ZrSi on c-BN(001) by r2SCAN meta-GGA => interface energy 3.00 J/m²
Cu3Sn (P6_3/mmc), dilute Au solute by r2SCAN meta-GGA (remark: it replaces Sn) => heat of solution at saturation 0.11 eV, change of volume -4.1 Å³ per solute atom
WMoIr2Co4 (Amm2), -1% biaxial strain in the (001) plane by DFT (PBEsol) => density of states within about 0.2 eV of the Fermi level 0.789 states/eV per atom, spin polarisation near the Fermi level 4.07 %, largest spin moment on one atom 0.406 μB, energy relative to the unstrained cell 4.640 meV/atom, mean in-plane stress, positive in tension -6.107 GPa
V2Cr4Ga3N3 (Cmcm), double counting: following, bands: pbesol, kelvin: 600 by PBEsol+DMFT at 600 K, paramagnetic => paramagnet's gap by DMFT 0.0 eV, mass enhancement by DMFT 3.76, electronic heat capacity coefficient γ by DMFT, per formula unit 140.2 mJ/(mol K²), lasting local moment by DMFT 1.90 μB, instantaneous local moment by DMFT 2.68 μB
Ta3Nb2W4 (C2/m) by r2SCAN meta-GGA => nearest neighbours (W–W) 2.73 Å, nearest neighbours (Nb–Nb) 2.76 Å, nearest neighbours (Ta–W) 2.77 Å, nearest neighbours (Ta–Nb) 2.81 Å
inverse spinel Mg2SnO4 (Imma), Li dopant on a Mg site, 4e Wyckoff site, (x, y, z) = (0, 0.25, 0.64) by r2SCAN with HSE06 band edges (remark: further charges may be stable) => emission width at 300 K (electron capture at charge 0) 0.71 eV
I4/mmm WSi2(110) contact to P-4m2 Si3Ge(110) [diamond structure (100)] by r2SCAN+rVV10 with HSE06 band edges (remark: this method failed a lab check: a barrier's change between two metals on one substrate) => electron barrier 0.40 eV, hole barrier 0.43 eV
CoTe2I (P-1) by r2SCAN+rVV10 => states at the Fermi level per eV per atom of its element (Co 3d) 0.53, states at the Fermi level per eV per atom of its element (Te 5s) 0.011, states at the Fermi level per eV per atom of its element (Te 5p) 0.37, states at the Fermi level per eV per atom of its element (I 5p) 0.66
RbMnIBr2 (P2_1/m) by r2SCAN+U+rVV10 => mean Bader basin volume (Rb) 29.0 Å³, mean Bader basin volume (Mn) 14.6 Å³, mean Bader basin volume (I) 53.7 Å³, mean Bader basin volume (Br) 39.8 Å³
COTe (R3m), ε = +2% along [11-20], all other strain components zero by HSE06+D3 (remark: doubtful: the differences between the cells may be largely numerical noise or rounding; without LO-TO splitting) => highest zone-center phonon 2034 cm-1
TaNb12Sn3 (Pmmm) by r2SCAN meta-GGA => volume 18.6 Å³/atom
Sc2TiIr5B2 (P4/mbm) by r2SCAN, for the best-conducting or the mean polarisation (remark: above a zero of ε1 at 1.13 eV that is too damped to count) => energy of the lowest plasmon for the best-conducting or the mean polarisation 21.55 eV